DFT results

[r2SCAN with HSE06's shift] a-Ge26As5Te44Se25 (remark: a learned potential made the glass): refractive index n at λ = 1550 nm = 3.698
[HSE06 + spin-orbit coupling] Sr3Zr2O7 in I4/mmm, positive charge carriers (holes): maximum power factor per unit relaxation time (PF/τ) at 300 K = 8.6 ×10¹⁰ W/(m K² s), maximum power factor per unit relaxation time (PF/τ) at 600 K = 25 ×10¹⁰ W/(m K² s), maximum power factor per unit relaxation time (PF/τ) at 900 K = 36 ×10¹⁰ W/(m K² s)
[r²SCAN] ZrNiPtAl in F-43m: electronic density of states at the Fermi level N(E_F) = 0.66 per eV per atom
[r2SCAN + spin-orbit coupling] La2WN4 in Fddd, conduction electrons: Seebeck coefficient at 600 K and a carrier concentration of 1e+18 cm⁻³ = -493 μV/K, Seebeck coefficient at 600 K and a carrier concentration of 1e+19 cm⁻³ = -298 μV/K, Seebeck coefficient at 600 K and a carrier concentration of 1e+20 cm⁻³ = -125 μV/K
[r2SCAN+rVV10] P-62m TaN(11-20) on Fm-3m SnTe(100): smallest cross-interface atomic separation = 2.31 Å
[r2SCAN+U] Ba3CrTi2O9 in C2/m: shear elastic modulus = 116 GPa, Young's modulus = 286 GPa, transverse contraction ratio = 0.23, density ρ = 6.21 g cm⁻³, bulk modulus under hydrostatic loading = 174 GPa, universal anisotropy index A^U = 0.13
[r2SCAN+rVV10] Ba2NpSe2S2 in I4/mmm: crystal binding energy relative to isolated atoms = 5.15 eV per atom, density ρ = 5.51 g cm⁻³, formation enthalpy with spin-orbit coupling = -2.162 eV per atom
[revTPSS] Mg4AlGa3S10 in Cm (remark: doubtful: it includes the strain energy of another functional's geometry): excess enthalpy over a mechanical mixture of P-3m1 Mg2Ga2S5 and P-3m1 Mg2Al2S5 = 0.103 meV per atom
[r²SCAN] CaYCu2Si2 in P-3m1: Y 4d orbital occupancy per atom = 2.0, yttrium 4d band centre (filled states only, Fermi level at zero) = -2.46 eV, Cu 3d orbital occupancy per atom = 9.7, copper 3d band centre (filled states only, Fermi level at zero) = -3.28 eV, Si 3p orbital occupancy per atom = 3.7, silicon 3p band centre (filled states only, Fermi level at zero) = -2.13 eV
[r²SCAN] CaCoB4 in Pbam: electric field gradient (EFG) V_zz at calcium nuclei = -0.67 ×10²¹ V/m², EFG asymmetry (Ca) = 0.74, Ca quadrupolar coupling magnitude = 0.659 MHz, position of the highest-frequency peak in the calcium NQR spectrum = 0.133 MHz, electric field gradient (EFG) V_zz at cobalt nuclei = 9.02 ×10²¹ V/m², EFG asymmetry (Co) = 0.12
[r2SCAN with HSE06 band edges] Hf3ZrO8 in P1, Nd on Zr's site: PL FWHM (300 K, electron capture, initial charge 0) = 0.75 eV
[r²SCAN] amorphous 71SiO2–23.2Y2O3–5.8Al2O3 (mol%) (remark: a learned potential made the glass): formation energy per atom = -3.25 eV per atom